Computed values

Task: estimate the DFT (r2SCAN) result for InTi4SiC2 (P-6m2, no. 187).
Answer: electronic density of states near the Fermi level (within about 0.2 eV) 0.391 states/eV per atom, Voigt–Reuss–Hill shear modulus 115.1 GPa, aggregate Young's modulus Y (VRH) 276.0 GPa, stiffness matrix element C11 308.3 GPa, stiffness matrix element C12 76.52 GPa and stiffness matrix element C13 76.98 GPa

Q: What does SCAN+rVV10 give for CoRhFeSi (F-43m, no. 216) (uniaxial strain ε = -2% along [001])?
A: The electronic density of states near the Fermi level (within about 0.2 eV) is 0.646 states/eV per atom, the mean magnitude of the group velocity on the Fermi surface is 3.636 10⁵ m/s, the spin polarisation near the Fermi level is -50.53 % and the maximum local spin moment is 3.199 μ_B.

Task: estimate the r2SCAN+rVV10 result for ZnNi3 (I4/mmm, no. 139) (remark: doubtful: the average over energy may be far from the value at the Fermi level itself, and can even change the other way).
Answer: electronic density of states near the Fermi level (within about 0.2 eV) 0.857 states/eV per atom

Task: estimate the DFT (LDA) result for ZnCuCoMg (Pmmm, no. 47) (keeping the MgRhCuZn lattice).
Answer: electronic density of states near the Fermi level (within about 0.2 eV) 0.578 states/eV per atom, mean magnitude of the group velocity on the Fermi surface 3.253 10⁵ m/s and maximum local spin moment 0.000 μ_B

Task: estimate the OFR2 result for RhCo (Pnma, no. 62) (keeping the CoNi lattice).
Answer: electronic density of states near the Fermi level (within about 0.2 eV) 1.236 states/eV per atom, spin polarisation near the Fermi level 11.13 % and maximum local spin moment 1.360 μ_B

Task: estimate the HSE03 result for PdZrGe (P-62m, no. 189).
Answer: electronic density of states near the Fermi level (within about 0.2 eV) 0.225 states/eV per atom

Q: What does hybrid DFT (HSE06) give for Sr2Ga2Bi (Cmmm)?
A: The electronic density of states near the Fermi level (within about 0.2 eV) is 0.429 states/eV per atom.

Q: What does DFT (r2SCAN) give for PdV2C (R3m, no. 160)?
A: The electronic density of states near the Fermi level (within about 0.2 eV) is 0.814 states/eV per atom and the mean magnitude of the group velocity on the Fermi surface is 2.552 10⁵ m/s.

Task: estimate the DFT (LDA) result for SbGaSeTe2 (R3m, no. 160).
Answer: electronic density of states near the Fermi level (within about 0.2 eV) 0.185 states/eV per atom

Task: estimate the DFT (r2SCAN) result for the (110) surface of PdPtZrMg (F-43m, no. 216) (13.7 Å slab) (remark: doubtful).
Answer: electronic density of states near the Fermi level (within about 0.2 eV) 0.617 states/eV per atom

Task: estimate the rSCAN result for Ag2InSb (P4/mmm, no. 123).
Answer: electronic density of states near the Fermi level (within about 0.2 eV) 0.429 states/eV per atom and mean magnitude of the group velocity on the Fermi surface 9.130 10⁵ m/s

Q: What does DFT (LDA) give for TiTaSb (P4/nmm, no. 129)?
A: The electronic density of states near the Fermi level (within about 0.2 eV) is 0.722 states/eV per atom.

Task: estimate the optB88-vdW result for the (101) surface of Ca5Pd4Ag (P4/mmm) (13.7 Å film) (remark: doubtful).
Answer: electronic density of states near the Fermi level (within about 0.2 eV) 0.493 states/eV per atom

Task: estimate the r2SCAN+D3(BJ) result for AuAgS2 (C2/m, no. 12) (uniaxial strain ε = +2% along [100]).
Answer: electronic density of states near the Fermi level (within about 0.2 eV) 0.083 states/eV per atom, elastic strain energy 0.592 meV/atom and applied uniaxial stress (σ > 0 for tension) 0.461 GPa

Q: What does hybrid DFT (HSE06) give for CuPd2Pt (P4/mmm, no. 123)?
A: The electronic density of states near the Fermi level (within about 0.2 eV) is 0.673 states/eV per atom, the mean magnitude of the group velocity on the Fermi surface is 5.097 10⁵ m/s, the Voigt–Reuss–Hill shear modulus is 54.30 GPa, the aggregate Young's modulus Y (VRH) is 148.6 GPa, the stiffness matrix element C11 is 235.8 GPa and the stiffness matrix element C12 is 144.4 GPa.

Q: What does DFT (PBEsol) give for ZrSiC2 (Pmm2, no. 25)?
A: The electronic density of states near the Fermi level (within about 0.2 eV) is 0.403 states/eV per atom.

Q: What does r2SCAN+rVV10 give for a sheet of MnSeTe (two layers, parallel, Se over Mn)?
A: The electronic density of states near the Fermi level (within about 0.2 eV) is 0.378 states/eV per atom, the spin polarisation near the Fermi level is 77.18 %, the maximum local spin moment is 3.550 μ_B and the interlayer binding energy of the bilayer is 0.354 J m⁻².

Q: What does hybrid DFT (HSE06) give for In2NiLaSi (Imm2, no. 44) (keeping the LaPdIn2Si lattice)?
A: The electronic density of states near the Fermi level (within about 0.2 eV) is 0.214 states/eV per atom.

Task: estimate the PBEsol+SOC result for PtCa2LaBa (P4/mmm, no. 123).
Answer: electronic density of states near the Fermi level (within about 0.2 eV) 0.829 states/eV per atom

Q: What does HSE12s give for Pd3Rh (C2/m, no. 12)?
A: The electronic density of states near the Fermi level (within about 0.2 eV) is 1.073 states/eV per atom and the mean magnitude of the group velocity on the Fermi surface is 3.201 10⁵ m/s.

Task: estimate the OFR2 result for Ir2BaBP (I4mm, no. 107).
Answer: electronic density of states near the Fermi level (within about 0.2 eV) 0.243 states/eV per atom

Task: estimate the HSE12s result for Al2AgBa (R-3m, no. 166).
Answer: electronic density of states near the Fermi level (within about 0.2 eV) 0.668 states/eV per atom and mean magnitude of the group velocity on the Fermi surface 4.617 10⁵ m/s

Q: What does optB86b-vdW give for InWTi2 (P4/mmm, no. 123) (uniaxial strain ε = +1% along [110])?
A: The electronic density of states near the Fermi level (within about 0.2 eV) is 0.671 states/eV per atom, the mean magnitude of the group velocity on the Fermi surface is 3.290 10⁵ m/s, the elastic strain energy is 0.990 meV/atom and the applied uniaxial stress (σ > 0 for tension) is 1.939 GPa.

Q: What does DFT (PBEsol) give for Cu2PdCoN (P4/mmm, no. 123)?
A: The electronic density of states near the Fermi level (within about 0.2 eV) is 0.696 states/eV per atom, the spin polarisation near the Fermi level is -60.01 %, the Voigt–Reuss–Hill shear modulus is 76.24 GPa, the aggregate Young's modulus Y (VRH) is 203.6 GPa, the stiffness matrix element C11 is 315.9 GPa and the stiffness matrix element C12 is 124.3 GPa.

Q: What does HSEsol give for Nb3Cu2 (I4/mmm) (on the lattice of V3Cu2)?
A: The electronic density of states near the Fermi level (within about 0.2 eV) is 0.491 states/eV per atom.

Q: What does optB88-vdW give for In7Ir2Ca (I4/mmm, no. 139)?
A: The electronic density of states near the Fermi level (within about 0.2 eV) is 0.556 states/eV per atom.

Task: estimate the hybrid DFT (HSE06) result for Ni3IrHf4 (R-3m, no. 166) (keeping the Ti4IrNi3 lattice).
Answer: electronic density of states near the Fermi level (within about 0.2 eV) 0.695 states/eV per atom

Task: estimate the DFT (r2SCAN) result for Ru2CaGeAs (I4mm, no. 107) (keeping the SrRu2GeAs lattice).
Answer: electronic density of states near the Fermi level (within about 0.2 eV) 0.526 states/eV per atom, direction-averaged Drude plasma frequency 3.746 eV, bare in-plane plasma frequency ω_p,ab 3.512 eV, c-axis Drude plasma frequency 4.175 eV, product of resistivity and electron mean free path, averaged over directions 16.35 10⁻¹⁶ Ω m² and basal-plane ρλ 18.26 10⁻¹⁶ Ω m²

Q: What does WC give for GaCu7 (Fm-3m, no. 225) (remark: doubtful: the k-mesh, or the interpolation on it, may be too coarse)?
A: The electronic density of states near the Fermi level (within about 0.2 eV) is 0.252 states/eV per atom.

Q: What does DFT (LDA) give for Pb2Cu2ScCa (P-3m1, no. 164) ((0001) biaxial strain, ε_∥ = +1.5%, ε_⊥ = 0)?
A: The electronic density of states near the Fermi level (within about 0.2 eV) is 0.462 states/eV per atom and the ⟨σ_∥⟩ (tension positive) is 2.839 GPa.

Q: What does SCAN give for PdZnLa4N4 (Cmmm, no. 65)?
A: The electronic density of states near the Fermi level (within about 0.2 eV) is 0.383 states/eV per atom.

Task: estimate the WC result for AuLaSrGe (F-43m, no. 216).
Answer: electronic density of states near the Fermi level (within about 0.2 eV) 0.192 states/eV per atom and mean magnitude of the group velocity on the Fermi surface 3.918 10⁵ m/s